DFT results

Task: estimate the r²SCAN result for Zr4CN (Imma) (remark: the magnetic order is undecided).
Answer: net moment per formula unit 0.43 μB

Q: What does rev-vdW-DF2 give for Sr2OsN3 (strontium osmium nitride) (Imm2)?
A: The magnetic moment per formula unit is 0.00 μB.

Task: estimate the AM05 result for Sr2Au2NiO2Se2 (I4/mmm).
Answer: net moment 0.35 μB/formula unit

Task: estimate the PBEsol result for the Ni-Ir compound NiIr7 (Fm-3m).
Answer: total magnetic moment 2.19 μB per formula unit

Task: estimate the r²SCAN result for RbLiCoO2 (rubidium lithium cobalt oxide) (Cccm).
Answer: magnetic moment per formula unit 0.00 μB

Task: estimate the r²SCAN result for V2O5 (vanadium oxide) (Imm2).
Answer: total magnetization per formula unit 0.00 Bohr magnetons

Task: estimate the r²SCAN result for Zr35TaReAl17C18 (P3m1) (remark: the magnetic order is undecided).
Answer: total spin moment 0.74 μB per formula unit

Q: What does PBE give for Rb2LiVO4 (rubidium lithium vanadium oxide) (Cmc2_1)?
A: The net moment per formula unit is 0.00 μB.

Task: estimate the r²SCAN result for Mn4CuGa (P4/mmm).
Answer: net moment per formula unit 0.00 μB

Task: estimate the r2SCAN+rVV10 result for InGeSb (I4/mmm).
Answer: total magnetic moment 0.00 μB per formula unit

Task: estimate the r²SCAN result for Cr5PoTe4 (I4/m).
Answer: magnetic moment 20.0 μB per formula unit

Q: What does r²SCAN give for Nd2Zn5Ge3 (neodymium zinc germanide) (Amm2) (remark: 4f moments left out)?
A: The magnetic moment is 0.00 μB/formula unit.

Task: estimate the r2SCAN0 result for MgCu2-type CePt2 (remark: in its own antiferromagnetic order).
Answer: total spin moment per formula unit 0.00 μB

Task: estimate the r2SCAN+rVV10 result for InTe (indium telluride) (Cmcm).
Answer: magnetic moment 0.00 μB/formula unit

Task: estimate the PBE result for KAgZrSe3 (potassium silver zirconium selenide) (Cmcm).
Answer: net magnetic moment 0.00 μB/formula unit

Q: What does optB86b-vdW give for the Mn-Co-Ni compound Mn3CoNi2 (P4/mmm)?
A: The total magnetic moment is 13.09 μB/formula unit.

Task: estimate the r²SCAN result for Cs2HfTe3 (cesium hafnium telluride) (Cmcm).
Answer: net moment per formula unit 0.00 μB

Q: What does r²SCAN give for TlPbLaF6 (thallium lead lanthanum fluoride) (Cmcm)?
A: The net moment is 0.00 μB/formula unit.

Q: What does r2SCAN+rVV10 give for Li3PaPu2Te6 (lithium protactinium plutonium telluride) (C2/m)?
A: The net moment per formula unit is 12.0 μB.

Task: estimate the r²SCAN result for thallium jarosite (TlFe3(SO4)2(OH)6) (remark: the magnetic order is undecided).
Answer: total magnetic moment 5.00 μB per formula unit

Task: estimate the r²SCAN result for Ti3SnO8 (titanium tin oxide) (P2).
Answer: net moment per formula unit 0.00 μB

Task: estimate the PBEsol result for Li3Tc2Si4 (lithium technetium silicide) (P-3m1).
Answer: magnetic moment 0.00 μB/formula unit

Q: What does LDA give for Ca3FeRuSe8 (calcium iron ruthenium selenide) (R3m) (remark: another spin order may be lower)?
A: The magnetic moment is 3.63 μB/formula unit.

Task: estimate the r²SCAN result for the Ni-Rh compound NiRh3 (I4/mmm).
Answer: total magnetization per formula unit 1.77 Bohr magnetons